Compound & Symmetry & Case & Theory & Result \\
\hline
Ir3Mg2Sn & Cmmm & 119Sn Mössbauer spectrum & r2SCAN & Sn Mössbauer isomer shift with respect to CaSnO3 or SnO2 1.04 mm/s; Sn Mössbauer ΔE_Q -0.44 mm/s; zz component of the Sn electric-field-gradient tensor in its principal axis system 5.06 ×10²¹ V/m²; Sn-site field-gradient asymmetry parameter 0.59 \\
Ba2Pt6SnB & R-3m & 119Sn Mössbauer spectrum & r2SCAN & Sn Mössbauer isomer shift with respect to CaSnO3 or SnO2 1.50 mm/s; Sn Mössbauer ΔE_Q 1.50 mm/s; zz component of the Sn electric-field-gradient tensor in its principal axis system -18.1 ×10²¹ V/m²; Sn-site field-gradient asymmetry parameter 0.00 \\
AuPSn2 & R-3m & 119Sn Mössbauer spectrum & r2SCAN & Sn Mössbauer isomer shift with respect to CaSnO3 or SnO2 2.45 mm/s; Sn Mössbauer ΔE_Q 0.28 mm/s; zz component of the Sn electric-field-gradient tensor in its principal axis system -3.36 ×10²¹ V/m²; Sn-site field-gradient asymmetry parameter 0.00 \\
C6H6Au2N4Sn & C2/c & 119Sn Mössbauer spectrum & r²SCAN+rVV10 & Sn Mössbauer isomer shift with respect to CaSnO3 or SnO2 1.48 mm/s; Sn Mössbauer ΔE_Q 5.07 mm/s; zz component of the Sn electric-field-gradient tensor in its principal axis system -61.1 ×10²¹ V/m²; Sn-site field-gradient asymmetry parameter 0.03 \\
Bi2Ca3PdSn3 & P-62m & 119Sn Mössbauer spectrum & r²SCAN+rVV10 & Sn Mössbauer isomer shift with respect to CaSnO3 or SnO2 2.35 mm/s; Sn Mössbauer ΔE_Q 1.25 mm/s; zz component of the Sn electric-field-gradient tensor in its principal axis system -14.5 ×10²¹ V/m²; Sn-site field-gradient asymmetry parameter 0.47 \\
AsNi6Sn & P4/mmm & 119Sn Mössbauer spectrum & r2SCAN & Sn Mössbauer isomer shift with respect to CaSnO3 or SnO2 1.40 mm/s; Sn Mössbauer ΔE_Q -0.09 mm/s; zz component of the Sn electric-field-gradient tensor in its principal axis system 1.10 ×10²¹ V/m²; Sn-site field-gradient asymmetry parameter 0.00 \\
PdScSn4 & I4/mcm & 119Sn Mössbauer spectrum & r2SCAN & Sn Mössbauer isomer shift with respect to CaSnO3 or SnO2 2.21 mm/s; Sn Mössbauer ΔE_Q 0.84 mm/s; zz component of the Sn electric-field-gradient tensor in its principal axis system 8.84 ×10²¹ V/m²; Sn-site field-gradient asymmetry parameter 1 \\
Nb6SnSb & Amm2 & 119Sn Mössbauer spectrum & r2SCAN & Sn Mössbauer isomer shift with respect to CaSnO3 or SnO2 1.44 mm/s; Sn Mössbauer ΔE_Q -0.15 mm/s; zz component of the Sn electric-field-gradient tensor in its principal axis system 1.65 ×10²¹ V/m²; Sn-site field-gradient asymmetry parameter 0.72 \\
Br6KSnTl & P-31c & 119Sn Mössbauer spectrum & r²SCAN+rVV10 & Sn Mössbauer isomer shift with respect to CaSnO3 or SnO2 1.08 mm/s; Sn Mössbauer ΔE_Q 0.00 mm/s; zz component of the Sn electric-field-gradient tensor in its principal axis system 0.044 ×10²¹ V/m²; Sn-site field-gradient asymmetry parameter 0.00 \\
Pd5SnTi6 & Cmmm & 119Sn Mössbauer spectrum & r2SCAN & Sn Mössbauer isomer shift with respect to CaSnO3 or SnO2 1.60 mm/s; Sn Mössbauer ΔE_Q 1.08 mm/s; zz component of the Sn electric-field-gradient tensor in its principal axis system -13.0 ×10²¹ V/m²; Sn-site field-gradient asymmetry parameter 0.06 \\
In4Rh5Sn & P4/mmm & 119Sn Mössbauer spectrum & r2SCAN & Sn Mössbauer isomer shift with respect to CaSnO3 or SnO2 1.41 mm/s; Sn Mössbauer ΔE_Q 0.52 mm/s; zz component of the Sn electric-field-gradient tensor in its principal axis system -6.31 ×10²¹ V/m²; Sn-site field-gradient asymmetry parameter 0.00 \\
Pt9SbSn2 & P4/mmm & 119Sn Mössbauer spectrum & r2SCAN & Sn Mössbauer isomer shift with respect to CaSnO3 or SnO2 1.36 mm/s; Sn Mössbauer ΔE_Q 0.02 mm/s \\
TiSn2O6 & P42/mnm & 119Sn Mössbauer spectrum & r2SCAN & Sn Mössbauer isomer shift with respect to CaSnO3 or SnO2 0.06 mm/s; Sn Mössbauer ΔE_Q -0.41 mm/s; zz component of the Sn electric-field-gradient tensor in its principal axis system 4.55 ×10²¹ V/m²; Sn-site field-gradient asymmetry parameter 0.69 \\
Bi3Se6Sn & P2_1/m & 119Sn Mössbauer spectrum & r²SCAN+rVV10 & Sn Mössbauer isomer shift with respect to CaSnO3 or SnO2 2.68 mm/s; Sn Mössbauer ΔE_Q -0.18 mm/s; zz component of the Sn electric-field-gradient tensor in its principal axis system 2.06 ×10²¹ V/m²; Sn-site field-gradient asymmetry parameter 0.66 \\
Ca2Cu2Sn & C2/c & 119Sn Mössbauer spectrum & r2SCAN & Sn Mössbauer isomer shift with respect to CaSnO3 or SnO2 1.68 mm/s; Sn Mössbauer ΔE_Q 0.09 mm/s; zz component of the Sn electric-field-gradient tensor in its principal axis system -1.08 ×10²¹ V/m²; Sn-site field-gradient asymmetry parameter 0.28 \\
Ag2Ga10Sn & Fmmm & 119Sn Mössbauer spectrum & r2SCAN & Sn Mössbauer isomer shift with respect to CaSnO3 or SnO2 3.00 mm/s; Sn Mössbauer ΔE_Q 0.23 mm/s; zz component of the Sn electric-field-gradient tensor in its principal axis system -2.61 ×10²¹ V/m²; Sn-site field-gradient asymmetry parameter 0.69 \\